Computed values

Ta₅NbC₃ (Cm, monoclinic)
functional: PET-OMAD-S (machine-learned potential)
bulk modulus B_0: 259 GPa

KTlSe (P2₁/m, monoclinic)
functional: r2SCAN+rVV10
VB1–VB2 splitting: 0.82 eV

Re₂GaC (R3m, rhombohedral)
functional: HSE
remark: without LO-TO splitting
highest phonon wavenumber at q = 0 (without LO–TO splitting): 715 cm⁻¹

Ca2GeB2O7 (P-421m), holes
functional: r2SCAN + spin-orbit coupling
remark: The holes are so heavy that they may hop rather than move in bands, which the calculation assumes
max. power factor/τ (T = 300 K): 17 ×10¹⁰ W/(m K² s)
max. power factor/τ (T = 600 K): 18 ×10¹⁰ W/(m K² s)
max. power factor/τ (T = 900 K): 19 ×10¹⁰ W/(m K² s)

Pd₅Cd (P4/mmm, tetragonal)
functional: r²SCAN
wavenumber of the lowest-lying optical phonon at the Brillouin zone centre (negative if imaginary): 69.77 cm⁻¹

In₄.₅Ga₂.₅Te₁₀ (R32, rhombohedral), randomly substituted solid solution
functional: r2SCAN+rVV10
ΔH_f: -0.41 eV/atom

ordered GaSb₀.₂₅As₀.₇₅ (P4̄3m, cubic), antisite arsenic on the gallium sublattice (AsGa)
functional: r2SCAN+rVV10 with HSE06 band edges
remark: further charges may be stable
full width at half maximum of the emission band at 300 K for hole capture at charge 0: 0.18 eV

Ca₃YTi₄O₁₂ (Pm, monoclinic)
functional: HSE
calculated E_g: 0.00 eV

EuDyCuS₃ (Pnma, orthorhombic), (0 0 1)-oriented surface, a half layer of Eu termination above S
functional: r²SCAN
remark: 4f levels left out
unoccupied surface-state position below the conduction band edge: 0.11 eV
average surface stress (f_xx + f_yy)/2 (positive in tension): -0.7 N/m

Sr₃MnTi₂O₉ (P3̄m1, trigonal)
functional: r2SCAN+U
mean atomic volume: 11.6 A^3/atom

G-phase Nb₆Fe₁₆Si₇
functional: r²SCAN
net magnetic moment μ: 0.00 μB/atom

AlIrBr₆ (C2, monoclinic)
functional: r2SCAN+rVV10
maximum phonon frequency: 333 cm⁻¹
highest LO phonon frequency at Γ: 333 cm⁻¹
mean phonon frequency: 157 cm⁻¹
Debye temperature from the first moment of the phonon density of states: 301 K
largest gap in the phonon spectrum: 69 cm⁻¹
zero-point vibrational energy (ZPVE): 29.2 meV atom⁻¹

NaEuVO₄ (Cmcm, orthorhombic)
functional: r²SCAN
remark: has imaginary modes; without LO-TO splitting
highest phonon wavenumber at q = 0 (without LO–TO splitting): 853 cm⁻¹

LaInS₃ (Pnma, orthorhombic), substitutional zirconium impurity at the lanthanum site (ZrLa), in the growth limit that most favours this defect
functional: r2SCAN with HSE06 band edges
remark: further charges may be stable
ΔE_f(q = +2) with the Fermi energy at the VBM: 0.37 eV
ΔE_f(q = -1) with the Fermi energy at the VBM: 4.03 eV

CaNi4O8 (R-3m)
functional: r2SCAN+U
Ca-projected mean phonon frequency: 203 cm⁻¹
Ni-projected mean phonon frequency: 339 cm⁻¹
O-projected mean phonon frequency: 498 cm⁻¹

Fr2LiInSb2 (Ibam)
functional: r2SCAN+rVV10
unsigned quadrupole coupling constant (QCC) of Sb: 275 MHz
highest pure quadrupole resonance frequency of antimony: 82.5 MHz